In the lab, CaTiO3 (Pnma) shows an electronic permittivity of 6 (square of refractive index). r2SCAN with independent particles and HSE06's gap gives orthorhombic CaTiO3 (space group Pnma) an Abbe no. of 18.9, a variation of the optical absorption onset with polarisation of 0.01 eV, an IPA optical dielectric constant of 4.98, a photovoltaic efficiency limit for an absorber thickness of 500 nm of 0.0 % and an α(589 nm) of 0.00 per μm.